Simulation summary

rhombohedral Co₄BeGaSi₂ (R3̄m) | DFT-r2SCAN | conventional cell volume (hexagonal axes, 24 atoms) 245.8 Å³ | volume per atom 10.24 Å³
Fe4O5 (Cmcm) | r2SCAN+rVV10 | cell volume 347.8 Å³ | number of formula units Z 4 | volume per atom 9.660 Å³